* BeCdGe₂As₄ (space group I4̄), at 600 K: r2SCAN lattice component of thermal conductivity (κ_l) 6.4 W/mK, lattice thermal conductivity κ_pure of isotopically pure material 6.4 W/mK, κ_lat (grain size 100 nm) 3.2 W/mK, phonon thermal diffusivity 3.5 mm²/s, volumetric specific heat at constant volume 1.80 MJ/(m³ K), anharmonic phonon linewidth as a percentage of phonon frequency (weighted by heat capacity) 1.7
* Sr₅Nb₄O₁₅ (space group P3̄c1), at 300 K: r2SCAN κ_L along a 2.0 W/mK, lattice thermal conductivity along [010] 2.0 W/mK, κ_L along c 2.2 W/mK
* Li₂ZnGeS₄ (space group Pc), at 600 K: r2SCAN κ_L along a 4.0 W/mK, lattice thermal conductivity along [010] 3.4 W/mK, κ_L along c 3.5 W/mK
* gold(I) fluoride (space group Pnma), at 300 K: r2SCAN+rVV10 κ_L along a 2.5 W/mK, lattice thermal conductivity along [010] 24 W/mK, κ_L along c 2.2 W/mK